Computed values

K2BiS2 (P21/c)
functional: r²SCAN+rVV10
volume of the unit cell (20 atoms): 644.2 Å³

BiCuInPd (No. 156)
functional: PBEsol
volume of the unit cell (4 atoms): 80.41 Å³

MgO₃Zn₂ (No. 44)
functional: PBE
volume of the unit cell (12 atoms): 147.7 Å³

CdErYZn (No. 216)
functional: PET-OMat-S (machine-learned potential)
volume of the unit cell: 390.9 Å³
number of formula units Z: 4
volume per atom: 24.43 Å³

Zr2O3Se (P21)
functional: r2SCAN
volume of the unit cell (Z = 2): 180.0 Å³

AlCrV (No. 156)
functional: r2SCAN
volume of the unit cell: 41.04 Å³
number of atoms in the cell: 3
volume per atom: 13.68 Å³

lithium gallium oxide (LiGaO₂) (No. 33)
functional: r²SCAN+rVV10
volume of the unit cell: 169.6 Å³
number of formula units Z: 4
volume per atom: 10.60 Å³

AlCuTe₄Zn₂ (No. 121)
functional: r²SCANh
volume of the unit cell: 447.0 Å³
number of atoms in the cell: 16

AgW₂ (No. 164)
functional: PBEsol
volume of the unit cell (Z = 1): 47.72 Å³

Ge₂Sn₃ (No. 74)
functional: PET-OMAD-S (machine-learned potential)
volume of the unit cell: 595.1 Å³
number of formula units Z: 4

magnesium metatitanate perovskite (No. 62)
functional: rigid-ion Morse (force field)
volume of the unit cell: 201.6 Å³
number of formula units Z: 4

CdI₆Rb₄ (No. 229)
functional: r²SCAN+rVV10
volume of the unit cell (22 atoms): 1067 Å³

BaF₄Mo (No. 140)
functional: r²SCAN+U
volume of the unit cell (Z = 4): 436.6 Å³

Ag₄Ge₂Sr (No. 65)
functional: r2SCAN
volume of the unit cell: 285.2 Å³
number of formula units Z: 2

indium(III) phosphate (InPO₄) (No. 65)
functional: MACE-MPA-0 (machine-learned potential)
volume of the unit cell (Z = 2): 123.6 Å³
volume per atom: 10.30 Å³

titanium sesquioxide (Ti₂O₃) (No. 163)
functional: PBE
volume of the unit cell: 219.1 Å³
number of atoms in the cell: 20

AlNb (No. 65)
functional: r2SCAN
volume of the unit cell (Z = 2): 66.68 Å³

strontium aluminate (SrAl₂O₄) (No. 40)
functional: MS1
volume of the unit cell (Z = 4): 392.7 Å³

alpha-quartz GeO2 (P3121)
functional: PBEsol
volume of the unit cell: 122.6 Å³
number of formula units Z: 3

AcAgBr₅Cs (No. 15)
functional: r²SCAN+rVV10
volume of the unit cell: 1275 Å³
number of atoms in the cell: 32
volume per atom: 39.85 Å³

CrCuS₃Sr (No. 63)
functional: r2SCAN
volume of the unit cell (Z = 4): 448.3 Å³
volume per atom: 18.68 Å³

Li₂Ni₃Si₄ (No. 164)
functional: r2SCAN
volume of the unit cell (9 atoms): 118.4 Å³
volume per atom: 13.15 Å³

O₄RhScZn (No. 74)
functional: r2SCAN
volume of the unit cell: 317.2 Å³
number of atoms in the cell: 28

Pt₂TiZn₃ (No. 12)
functional: r2SCAN
volume of the unit cell: 347.8 Å³
number of atoms in the cell: 24
volume per atom: 14.49 Å³